Computed values

compound  symmetry  method  remark  result
TlBa2SbO6  No. 225  HSE06 + spin-orbit coupling  -  intrinsic Seebeck coefficient at 900 K with DOS scattering -530 uV/K
As2Se2S  C2/m  r2SCAN + spin-orbit coupling  The undoped crystal's own electrons and holes change the coefficient by 10 μV/K or more up to 10¹⁹ per cm³ at 900 K, and the second set's often at heavier doping and lower temperature too. Those values hang on the gap, and on giving electrons and holes the same relaxation time. r2SCAN usually makes a gap too narrow. HSE06 gives these bands a gap of 1.18 eV  intrinsic Seebeck coefficient at 600 K with DOS scattering -696 uV/K; intrinsic Seebeck coefficient at 900 K with DOS scattering -472 uV/K
BiInS2  No. 12  r2SCAN + spin-orbit coupling  The undoped crystal's own electrons and holes change the coefficient by 10 μV/K or more up to 10²⁰ per cm³ at 300 K, up to 10²⁰ at 600 K and up to 10²⁰ at 900 K, and the second set's often at heavier doping and lower temperature too. Those values hang on the overlap, and on giving electrons and holes the same relaxation time. r2SCAN can close a real gap. HSE06 gives these bands no gap  intrinsic Seebeck coefficient at 600 K with DOS scattering 12 uV/K; intrinsic Seebeck coefficient at 900 K with DOS scattering 25 uV/K
LaBiS3  P21/m  HSE06 + spin-orbit coupling  -  intrinsic Seebeck coefficient at 900 K with DOS scattering -616 uV/K
CdZn4Te5  No. 156  r2SCAN + spin-orbit coupling  -  intrinsic Seebeck coefficient at 600 K with DOS scattering -912 uV/K; intrinsic Seebeck coefficient at 900 K with DOS scattering -616 uV/K
InGaS2  No. 140  r2SCAN + spin-orbit coupling  The undoped crystal's own electrons and holes change the coefficient by 10 μV/K or more up to 10²⁰ per cm³ at 300 K, up to 10²⁰ at 600 K and up to 10²⁰ at 900 K, and the second set's often at heavier doping and lower temperature too. Those values, of which some even have their sign reversed, hang on the overlap, and on giving electrons and holes the same relaxation time. r2SCAN can close a real gap. HSE06 gives these bands no gap  intrinsic Seebeck coefficient at 300 K with DOS scattering -95 uV/K; intrinsic Seebeck coefficient at 600 K with DOS scattering -87 uV/K; intrinsic Seebeck coefficient at 900 K with DOS scattering -78 uV/K
stannite Cu2CdSnTe4  -  r2SCAN + spin-orbit coupling  The undoped crystal's own electrons and holes change the coefficient by 10 μV/K or more up to 10¹⁹ per cm³ at 300 K, up to 10²⁰ at 600 K and up to 10²⁰ at 900 K, and the second set's often at heavier doping and lower temperature too. Those values, of which some even have their sign reversed, hang on the gap, and on giving electrons and holes the same relaxation time. r2SCAN usually makes a gap too narrow. HSE06 gives these bands a gap of 0.51 eV  intrinsic Seebeck coefficient at 900 K with DOS scattering -78 uV/K
Sb2Te2Se  No. 160  r2SCAN + spin-orbit coupling  The undoped crystal's own electrons and holes change the coefficient by 10 μV/K or more up to 10¹⁸ per cm³ at 300 K, up to 10¹⁹ at 600 K and up to 10²⁰ at 900 K, and the second set's often at heavier doping and lower temperature too. Those values hang on the gap, and on giving electrons and holes the same relaxation time. r2SCAN usually makes a gap too narrow. HSE06 gives these bands a gap of 0.28 eV  intrinsic Seebeck coefficient at 300 K with DOS scattering -43 uV/K; intrinsic Seebeck coefficient at 600 K with DOS scattering -74 uV/K; intrinsic Seebeck coefficient at 900 K with DOS scattering -58 uV/K
NaSrP  No. 189  r2SCAN + spin-orbit coupling  -  intrinsic Seebeck coefficient at 900 K with DOS scattering -846 uV/K
Cd3ZnO4  No. 31  HSE06 + spin-orbit coupling  -  intrinsic Seebeck coefficient at 900 K with DOS scattering -698 uV/K
In3GaN4  No. 8  HSE06 + spin-orbit coupling  -  intrinsic Seebeck coefficient at 600 K with DOS scattering -822 uV/K; intrinsic Seebeck coefficient at 900 K with DOS scattering -528 uV/K